{"formula": "BaO₃Pb₂ (0001)", "sg": "P3̄, trigonal", "case": "against: GaAs", "xc": "band alignment (HSE06, as a correction to r2SCAN+rVV10)", "conduction-band discontinuity with respect to GaAs (HSE06 hybrid functional, lowest-energy surface) [eV]": 1.95, "HSE06 hole injection barrier from GaAs at the lowest-energy surface [eV]": -0.45, "barrier height min(Φ_e, Φ_h) from GaAs at the HSE06 level [eV]": -0.45}